| Formula | Space group | System | Method | Walk-off of the best phase-matched direction at 1064 nm [degrees] | Birefringence at 1064 nm | Shortest phase-matched harmonic [nm] |
|---|---|---|---|---|---|---|
| CaOsBeH6 | P3m1 | wavelength: 1064 | crystal optics for second-harmonic generation (PBE's bands, shifted to HSE06's gap) | 6.3 | 0.220 | 301 |
| Sn2(PO4)(OH) | P1 | wavelength: 1064 | crystal optics for second-harmonic generation (r2SCAN+rVV10's bands, shifted to HSE06's gap) | 6.0 | 0.242 | 412 |